Simulation summary

rhombohedral FeF₃, transition: Néel / r²SCAN+U fit to orders, Monte Carlo / Néel point from a spin-model fit to magnetic orders: 377 K; vs observed: Néel temperature 363 K (crystalline, canted antiferromagnet)
Fe₂OF₄ [P2/m], transition: Néel / PBE+U fit to orders, Monte Carlo / Néel point from a spin-model fit to magnetic orders: 506 K